DFT results

Calculations on HfRu2IrB [P4/mmm, no. 123] with r²SCAN yield a Hf quadrupolar asymmetry parameter ηQ of 0.00 and a Ru quadrupolar asymmetry parameter ηQ of 0.90.
Calculations on BaAuZn2 [Cmcm, no. 63] with r²SCAN yield a Ba quadrupolar asymmetry parameter ηQ of 1, a Ba quadrupolar coupling magnitude of 53.3 MHz, a highest-frequency Ba NQR line of 30.7 MHz, an electric field gradient (EFG) Vzz at zinc nuclei of 4.81 ×10²¹ V/m² and a Zn quadrupolar asymmetry parameter ηQ of 0.21.
Calculations on K4Os2OCl10 [I4/mmm, no. 139] with r2SCAN+rVV10 yield an O quadrupolar asymmetry parameter ηQ of 0.00.
Calculations on Hf2IrZn [P4/mmm, no. 123] with r²SCAN yield a Hf quadrupolar asymmetry parameter ηQ of 0.00, an electric field gradient (EFG) Vzz at zinc nuclei of 2.63 ×10²¹ V/m² and a Zn quadrupolar asymmetry parameter ηQ of 0.00.
Calculations on copper thiophosphate [P-43m, no. 215] with r²SCAN yield a S quadrupolar asymmetry parameter ηQ of 0.00, a S quadrupolar coupling magnitude of 31.3 MHz and a highest-frequency S NQR line of 15.7 MHz.
With r²SCAN, we obtain for La2RuAu [Amm2] a Ru quadrupolar asymmetry parameter ηQ of 0.99, a Ru quadrupolar coupling magnitude of 48.1 MHz and a highest-frequency Ru NQR line of 12.7 MHz.
With r²SCAN, we obtain for HfPt5Si [P4/mmm, no. 123] a Hf quadrupolar asymmetry parameter ηQ of 0.00, an electric field gradient (EFG) Vzz at silicon nuclei of 0.87 ×10²¹ V/m² and a Si quadrupolar asymmetry parameter ηQ of 0.00.
Calculations on AlCr2Te4 [Fd-3m, no. 227] with r2SCAN+rVV10 yield a Te quadrupolar asymmetry parameter ηQ of 0.00.